At the r2SCAN level, SrTh2H6 (space group P-3m1) shows a volume of the conventional unit cell (Z = 1) of 129.2 Å³.
At the r2SCAN level, TaNi₂Cu (space group I4/mmm, tetragonal) shows a volume of the conventional unit cell of 98.80 Å³, a number of atoms in the cell of 8 and a volume per atom of 12.35 Å³.
According to SevenNet-l3i5 (machine-learned potential), LuSc₃C₃ (space group Cc, monoclinic) has a volume of the conventional unit cell of 393.1 Å³ and a number of formula units Z of 4.
At the r2SCAN level, ZrCoPt₂ (space group I4/mmm, tetragonal) shows a volume of the conventional unit cell (8 atoms) of 124.4 Å³.
At the HSE06+D3 level, Re(NH3)2O(OH)2·2H2O (space group P-1) shows a volume of the conventional unit cell of 316.8 Å³ and a number of atoms in the cell of 40.
According to MACE-MPA-0 (machine-learned potential), NbAs2 (space group C2/m) has a volume of the conventional unit cell (Z = 4) of 216.9 Å³.
At the r2SCAN level, Ta₃Nb₅N₈ (space group P3m1, trigonal) shows a volume of the conventional unit cell of 173.5 Å³ and a number of formula units Z of 1.
According to r2SCAN, potassium hexafluorouranate(IV) (K₂UF₆) (space group P-62m, hexagonal) has a volume of the conventional unit cell of 137.7 Å³ and a number of formula units Z of 1.
At the rMS-RPBEl level, HfNi₅ (space group F-43m, cubic) shows a volume of the conventional unit cell of 290.2 Å³, a number of formula units Z of 4 and a volume per atom of 12.09 Å³.
According to HSE06, BiTlF6 (space group Fm-3m) has a volume of the conventional unit cell (Z = 4) of 689.0 Å³.
At the PBEsol level, K₂BaMoWO₈ (space group R3m, rhombohedral) shows a volume of the conventional unit cell (hexagonal axes) of 663.5 Å³ and a number of formula units Z of 3.
At the LDA level, tetragonal potassium bifluoride shows a volume of the conventional unit cell (Z = 4) of 193.2 Å³.
At the r2SCAN level, Ca₂YbNbO₆ (space group Pc, monoclinic) shows a volume of the conventional unit cell (20 atoms) of 259.2 Å³.
According to r²SCAN+rVV10, SnZnO₂ (space group P4mm, tetragonal) has a volume of the conventional unit cell (Z = 1) of 66.67 Å³.
At the r2SCAN level, MgCo4Ge6 (space group I-42m) shows a volume of the conventional unit cell of 320.3 Å³, a number of formula units Z of 2 and a volume per atom of 14.56 Å³.
According to PET-OMAD-S (machine-learned potential), CsCdSb (space group P4/nmm, tetragonal) has a volume of the conventional unit cell of 211.6 Å³ and a number of formula units Z of 2.